Task: estimate the r²SCAN result for IrPdAs in P4/nmm.
Answer: colour CIELAB (L*) 80, colour CIELAB (a*) -1, colour CIELAB (b*) 7 and colour CIELAB (C*) 7

Task: estimate the r²SCAN result for K2Cu3CdF12 in R-3m.
Answer: states at the Fermi level per eV per atom of its element (Cu 3d) 0.83, states at the Fermi level per eV per atom of its element (Cd 4d) 0.00 and states at the Fermi level per eV per atom of its element (F 2p) 0.11